According to MACE-MPA-0 (machine-learned potential), Au12Sn3Sb in Pmm2, #25 has a conventional cell volume (16 atoms) of 316.5 Å³. At the MACE-MPA-0 (machine-learned potential) level, Zr8Fe3Pt in C222 shows a volume of the conventional unit cell (24 atoms) of 462.1 Å³ and a volume per atom of 19.26 Å³. According to PBE, Pb3V2O8 in C2, #5 has a unit cell volume (Z = 2) of 424.8 Å³ and a volume per atom of 16.34 Å³. According to PET-OMat-S (machine-learned potential), Y2S2Te in P-3m1, #164 has a conventional cell volume (Z = 1) of 133.6 Å³. According to r2SCAN+U, Cs3SrPu2O9 in Cm has a unit cell volume of 537.6 Å³, a number of atoms in the cell of 30 and a volume per atom of 17.92 Å³. According to r2SCAN, SrCa4Mg in P4/mmm, #123 has a conventional cell volume of 248.2 Å³ and a number of atoms in the cell of 6. According to r2SCAN+SOC, HfZr2In9 in Fmmm, #69 has a conventional cell volume (Z = 4) of 1067 Å³ and a volume per atom of 22.24 Å³. According to optB88-vdW, BeNa2SnS4 in I-4, #82 has a unit cell volume (16 atoms) of 360.0 Å³ and a volume per atom of 22.50 Å³. At the HSE06 level, Ba4Hf3TiO12 in P4/mmm, #123 shows a unit cell volume of 281.8 Å³, a number of atoms in the cell of 20 and a volume per atom of 14.09 Å³. At the MACE-MPA-0 (machine-learned potential) level, Sc4RhPd2Ga in R-3m shows a volume of the unit cell (hexagonal axes, Z = 3) of 433.6 Å³. At the PET-OMat-S (machine-learned potential) level, MgZnPb2As4 in I-4, #82 shows a unit-cell volume of 463.1 Å³, a number of formula units Z of 2 and a volume per atom of 28.95 Å³. According to LDA, LiBaB9O15 in R-3c, #167 has a unit cell volume (hexagonal axes, 156 atoms) of 1722 Å³. At the MACE-MPA-0 (machine-learned potential) level, Ag2InGaGeO6 in C2, #5 shows a cell volume of 316.4 Å³ and a number of atoms in the cell of 22. According to r2SCAN, BaAu2SnSe4 in P-421c, #114 has a unit cell volume (16 atoms) of 470.1 Å³ and a volume per atom of 29.38 Å³. According to r2SCAN, La2Pt3In4 in Pnma has a volume of the unit cell (Z = 4) of 826.9 Å³ and a volume per atom of 22.97 Å³. At the r2SCAN+rVV10 level, WAsO4 in P3, #143 shows a volume of the conventional unit cell of 1075 Å³, a number of atoms in the cell of 72 and a volume per atom of 14.93 Å³.